First-principles data

RPBE run on BaAlSi (P-6m2) finished: electronic density of states near the Fermi level (within about 0.2 eV) = 0.549 states/eV per atom, mean carrier speed at the Fermi energy = 4.245 10⁵ m/s
LDA run on NiCu3 (P4/mmm) finished: electronic density of states near the Fermi level (within about 0.2 eV) = 0.522 states/eV per atom, mean carrier speed at the Fermi energy = 5.281 10⁵ m/s
r2SCAN run on InCu (P4/nmm) finished: electronic density of states near the Fermi level (within about 0.2 eV) = 0.368 states/eV per atom, mean carrier speed at the Fermi energy = 11.69 10⁵ m/s
BLYP run on LiIrAl2 (Fm-3m), lattice parameters set to LiIrGa2 values finished: electronic density of states near the Fermi level (within about 0.2 eV) = 0.412 states/eV per atom, mean carrier speed at the Fermi energy = 7.600 10⁵ m/s